GaI6K2Tl3 [C2/m, no. 12]; r2SCAN+rVV10; average Bader charge of K: 0.82 e; average Bader charge of Tl: 0.59 e; average Bader charge of Ga: 0.58 e; average Bader charge of I: -0.66 e